Computed values

LiBaI3 [Cmcm] (temperature: 300) was studied in PET-OMat, anharmonic (SCPH), at 300 K (on a structure that the potential relaxed and DFT didn't), where its volume at room temperature from SCPH with a machine-learned potential equals 39.34 Å3/atom. Within PET-OMat, anharmonic (SCPH), at 300 K, on a structure that the potential relaxed and DFT didn't, Li2AgPr3Cl12 [P-6] (temperature: 300) is found to have a volume at room temperature from SCPH with a machine-learned potential of 23.89 Å3/atom. Na4Ag2Se3 [Immm] (temperature: 300) was studied in PET-MAD, anharmonic (SCPH), at 300 K, on a structure that the potential relaxed and DFT didn't, where its volume at room temperature from SCPH with a machine-learned potential equals 27.01 Å3/atom. Within PET-OMat, anharmonic (SCPH), at 300 K (on a structure that the potential relaxed and DFT didn't), CaNiF6 [R-3m] (temperature: 300) is found to have a volume at room temperature from SCPH with a machine-learned potential of 12.32 Å3/atom. K3CoF6 [Fm-3m] (temperature: 300) was studied in PET-OMat, anharmonic (SCPH), at 300 K, on a structure that the potential relaxed and DFT didn't, where its volume at room temperature from SCPH with a machine-learned potential equals 17.11 Å3/atom.